[r²SCAN] Ge2BiSbTe5 (P1): unit-cell volume (18 atoms) = 591.4 Å³
[HSE] scheelite-type RbO4I: volume of the conventional unit cell = 473.3 Å³, number of atoms in the cell = 24